First-principles data

Ag2MnO4Zn (space group No. 10), (11-1)-oriented surface, O termination above O and Ag2ZnMn | r²SCAN+U | sphere-integrated magnetic moment of the topmost manganese atoms: 2.65 μ_B
FeIn(BO3)2 (space group R-3), (2-1-16) surface, ending in O over B, O, O, O, FeIn and O | r²SCAN+U | sphere-integrated magnetic moment of the topmost iron atoms: 3.84 μ_B
Fe3Ga4 (space group No. 12), (110)-oriented surface, a half-occupied layer of Fe termination above a half-occupied layer of Fe and Ga | r2SCAN | sphere-integrated magnetic moment of the topmost iron atoms: 2.79 μ_B
B6Fe5 (space group No. 65), (001)-oriented surface, a half-occupied layer of Fe2B4 termination above Fe3B2 | r2SCAN | sphere-integrated magnetic moment of the topmost iron atoms: 2.38 μ_B
Ba4O6Rh (space group No. 167), (02-21)-oriented surface, a half-occupied layer of Ba2Rh termination above O | r2SCAN | sphere-integrated magnetic moment of the topmost rhodium atoms: 0.01 μ_B
Hägg carbide (C2Fe5), (310)-oriented surface, C termination above Fe | r2SCAN | sphere-integrated magnetic moment of the topmost iron atoms: 2.63 μ_B
GdRu2P2 (space group I4/mmm), (103) surface, ending in Ru over P | r2SCAN | sphere-integrated magnetic moment of the topmost gadolinium atoms: 7.08 μ_B
CaNiO7P2 (space group No. 2), (100)-oriented surface, O termination above O and O | r²SCAN+U | sphere-integrated magnetic moment of the topmost nickel atoms: 1.70 μ_B
CoPt4 (space group No. 139), (101)-oriented surface, a half-occupied layer of Co termination above Pt | r2SCAN | sphere-integrated magnetic moment of the topmost cobalt atoms: 2.24 μ_B | sphere-integrated magnetic moment of the topmost platinum atoms: 0.14 μ_B
MnFe(PO4)2 (space group Pmn21), (100) surface, ending in 2 O over MnFeP2O4 | r²SCAN+U | sphere-integrated magnetic moment of the topmost manganese atoms: 3.27 μ_B | sphere-integrated magnetic moment of the topmost iron atoms: 3.89 μ_B
FeCo3Ga2 (space group P-3m1), (10-10) surface, ending in FeCo2Ga over Co2Ga2 | r2SCAN | sphere-integrated magnetic moment of the topmost iron atoms: 3.11 μ_B | sphere-integrated magnetic moment of the topmost cobalt atoms: 1.63 μ_B
CrSi3Ti4 (space group No. 140), (100)-oriented surface, Ti termination above Si | r2SCAN | sphere-integrated magnetic moment of the topmost chromium atoms: 2.33 μ_B